{"formula": "trigonal VTa2TiC2", "sg": "P3m1, trigonal", "xc": "DFT (r2SCAN)", "unit-cell volume [Å³]": 77.22, "number of formula units Z": 1}
{"formula": "tetragonal Tl5Mg2Gd", "sg": "P4/mmm, tetragonal", "xc": "DFT (r2SCAN)", "unit-cell volume [Å³]": 212.5, "number of formula units Z": 1}